DFT results

a photovoltaic cell's simulation (drift-diffusion, with HSE06's gap and AMSET on r2SCAN+U's bands) gives Ruddlesden–Popper Sr<sub>3</sub>Ti<sub>2</sub>O<sub>7</sub> (I4/mmm, no. 139) a PCE under solar illumination of 0.213 %, a solar cell fill factor in sunlight of 74 %, a short-circuit current per unit incident power under solar illumination of 1 mA/W and an open-circuit voltage (V<sub>OC</sub>) in sunlight of 2.37 V.